First-principles data

- SnSi4C5 (R3m): PET-OMat-S (machine-learned potential) unit cell volume (hexagonal axes) 347.9 Å³, number of formula units Z 3
- Ag3Cu3Cd3Sb4S12 (No. 146): r2SCAN unit cell volume (hexagonal axes, Z = 3) 1757 Å³, volume per atom 23.43 Å³
- K2CaCdSb2 (P-4m2): r2SCAN unit cell volume (6 atoms) 209.0 Å³
- GdInOSe2 (No. 129): PBE+U unit cell volume (10 atoms) 221.7 Å³
- Nb3MoCu2Al6 (No. 156): r2SCAN unit cell volume 177.2 Å³, number of formula units Z 1, volume per atom 14.77 Å³
- Ni3Pt5GeSi7 (No. 6): PET-OMat-S (machine-learned potential) unit cell volume 230.0 Å³, number of atoms in the cell 16, volume per atom 14.37 Å³
- Cu4CoGe2S7 (No. 5): r2SCAN unit cell volume (28 atoms) 508.8 Å³
- Hf2Pt9Sn (P4/mmm): r2SCAN unit cell volume 194.0 Å³, number of formula units Z 1, volume per atom 16.17 Å³